First-principles data

Within hybrid DFT (HSE06), Cs2NaInAs2 [Ibam, orthorhombic] is found to have a calculated band gap of 1.55 eV.
bismite (bismuth trioxide) was studied in HSEsol, where its calculated band gap equals 3.35 eV. Experimentally, it has a band gap of 2.85 eV (α, monoclinic).
C16H15ClN2O6 [P-1, triclinic] was studied in hybrid DFT (HSE06), where its calculated band gap equals 2.42 eV.
Within DFT (r2SCAN), Pb7ZnTe8 [Pmmm, orthorhombic] is found to have a calculated band gap of 0.46 eV.